Simulation summary

| compound | space group | system | method | surface energy [J/m2] |
|---|---|---|---|---|
| orthorhombic Hf3PdC | Cmcm, No. 63 | (010) surface | r2SCAN meta-GGA | 2.03 |
| monoclinic LiBH4·H2O | P21/c, No. 14 | (001) surface, terminated by O over H | r2SCAN+rVV10 | 0.21 |
| atokite (Pd3Sn) | - | (110) surface, terminated by a half-occupied layer of Pd over PdSn | r2SCAN meta-GGA | 1.50 |
| hexagonal Li3La2As3 | P63/mcm, No. 193 | (11-22) surface | r2SCAN+rVV10 | 0.87 |
| orthorhombic Ca6Pt5 | Immm, No. 71 | (100) surface | r2SCAN meta-GGA | 0.83 |
| rhombohedral Fe5Co2 | R-3m, No. 166 | (0001) surface | r2SCAN meta-GGA | 2.84 |
| monoclinic Rb2CdZn2GeTe6 | C2/c, No. 15 | (11-1) surface | r2SCAN meta-GGA | 0.24 |
| hexagonal ordered Ta0.5Nb0.5N | P-6m2, No. 187 | (11-20) surface, 5.9 Å film | r2SCAN meta-GGA | 3.23 |
| rhombohedral V3Mo3Si2 | R32, No. 155 | (11-23) surface | r2SCAN meta-GGA | 2.97 |
| rhombohedral WMo6 | R-3m, No. 166 | (02-21) surface | r2SCAN+D4 | 3.60 |
| Ag2BeSnTe4 | I-42m | (110) surface | r2SCAN meta-GGA | 0.31 |
| monoclinic V4Mn2C5 | C2/m, No. 12 | (131) surface | r2SCAN meta-GGA | 1.81 |